First-principles data

Ca2GeS4 (#70) by SevenNet-l3i5 (machine-learned potential) → cell volume V (Z = 8) 1420 Å³
As2Se3 (#12) by PBE+D3(BJ) → conventional cell volume (20 atoms) 457.8 Å³
In2TeSe (#160) by CHGNet 0.3.0+D3(BJ) (machine-learned potential) (remark: doubtful: it relaxed to a cell whose proportions differ from the given one's by over 8%) → conventional cell volume (hexagonal axes) 382.6 Å³, number of formula units Z 3
Nb2V2GeSi (#99) by r²SCAN+SOC → unit cell volume 89.96 Å³, number of atoms in the cell 6, volume per atom 14.99 Å³
CaPd2Sn (P63/mmc) by r²SCAN → volume of the conventional unit cell (Z = 2) 165.9 Å³
GeSi3 (P-6m2) by LDA → cell volume 162.4 Å³, number of atoms in the cell 8
intermetallic Ti3Pt (#223) by MEAM (force field) → unit-cell volume (8 atoms) 131.8 Å³
(S2OF2)(CF4) (#1) by r²SCAN+D3 → unit cell volume 155.3 Å³, number of atoms in the cell 10, volume per atom 15.53 Å³